- Lu$_{3}$AuO$_{6}$ (#2): r2SCAN conventional cell volume 128.6 Å³, number of formula units Z 1
- YPb$_{2}$SbO$_{6}$ (#12): LDA conventional cell volume (20 atoms) 276.4 Å³
- V$_{2}$Rh$_{3}$PtGe$_{2}$ (#115): PBE conventional cell volume 113.7 Å³, number of atoms in the cell 8
- Au3Hg2 (I4/mmm): HSE06 conventional cell volume 190.8 Å³, number of atoms in the cell 10
- Sr$_{2}$ZrSnO$_{6}$ (#38): MACE-MPA-0 (machine-learned potential) conventional cell volume 286.9 Å³, number of formula units Z 2
- HfZrTiSiS$_{8}$ (#82): PBEsol conventional cell volume 450.2 Å³, number of atoms in the cell 24
- CsKScBiSe$_{4}$ (#10): PBEsol conventional cell volume 233.4 Å³, number of atoms in the cell 8, volume per atom 29.18 Å³
- Sr$_{2}$DyMoO$_{6}$ (#14): r2SCAN+rVV10 conventional cell volume (Z = 2) 275.0 Å³, volume per atom 13.75 Å³
- Hf$_{2}$N (dihafnium nitride) (#164): r2SCAN conventional cell volume (Z = 1) 46.51 Å³, volume per atom 15.50 Å³
- Cd$_{3}$Si$_{6}$As$_{8}$ (#212): r2SCAN+rVV10 conventional cell volume (68 atoms) 1601 Å³
- ordered Pt$_{2}$Ge$_{0.5}$Si$_{0.5}$ (#123): r2SCAN conventional cell volume 96.24 Å³, number of atoms in the cell 6
- RaSr2Mn2Si4O14 (C2): r2SCAN+U conventional cell volume (46 atoms) 597.1 Å³
- CsKNa$_{2}$SeTe (#99): mBEEF conventional cell volume 209.6 Å³, number of formula units Z 1, volume per atom 34.94 Å³
- Y$_{8}$ZnAl$_{2}$ (#12): r2SCAN conventional cell volume 614.0 Å³, number of formula units Z 2
- SrCu$_{6}$F$_{8}$ (#148): PBEsol conventional cell volume (hexagonal axes, Z = 3) 551.3 Å³
- Sr5Mn2O9 (Imm2): r2SCAN+U conventional cell volume (32 atoms) 446.1 Å³
- Nb$_{9}$As$_{2}$S$_{10}$ (#189): B3LYP conventional cell volume 381.1 Å³, number of atoms in the cell 21
- BaPtGa (#129): SevenNet-l3i5 (machine-learned potential) conventional cell volume 152.0 Å³, number of atoms in the cell 6
- Hg$_{2}$STe (#160): SevenNet-0 (machine-learned potential) conventional cell volume (hexagonal axes) 383.9 Å³, number of formula units Z 3
- Tl$_{6}$WO$_{12}$ (#148): PBEsol conventional cell volume (hexagonal axes, Z = 3) 774.8 Å³, volume per atom 13.59 Å³
- Sr$_{2}$BiFeO$_{6}$ (#225): r2SCANh conventional cell volume 526.8 Å³, number of formula units Z 4
- SrH2S2 (P-3m1): LDA conventional cell volume 99.55 Å³, number of formula units Z 1, volume per atom 19.91 Å³
- CaPd$_{3}$Sn$_{2}$ (#62): r2SCAN conventional cell volume (Z = 4) 469.4 Å³
- Ni$_{5}$Cu$_{3}$Al$_{4}$ (#156): MACE-MPA-0 (machine-learned potential) conventional cell volume 143.0 Å³, number of formula units Z 1